- VMoO<sub>5</sub> [P4/n]: a learned potential, on a structure that the potential relaxed and DFT didn't volume by a learned potential, on a structure that it relaxed and DFT didn't 12.96 Å³ per atom, formation energy by a learned potential, on a structure that it relaxed and DFT didn't -2.165 eV per atom, energy above rivals by a learned potential, on a structure that it relaxed and DFT didn't 30 meV per atom
- Li<sub>3</sub>BiF<sub>6</sub> [P6<sub>3</sub>/m]: a learned potential, on a structure that the potential relaxed and DFT didn't volume by a learned potential, on a structure that it relaxed and DFT didn't 11.88 Å³ per atom, formation energy by a learned potential, on a structure that it relaxed and DFT didn't -2.806 eV per atom, energy above rivals by a learned potential, on a structure that it relaxed and DFT didn't 76 meV per atom
- Li<sub>14</sub>Si<sub>3</sub>O<sub>13</sub> [C2]: a learned potential, on a structure that the potential relaxed and DFT didn't volume by a learned potential, on a structure that it relaxed and DFT didn't 9.13 Å³ per atom, formation energy by a learned potential, on a structure that it relaxed and DFT didn't -2.559 eV per atom, energy above rivals by a learned potential, on a structure that it relaxed and DFT didn't 64 meV per atom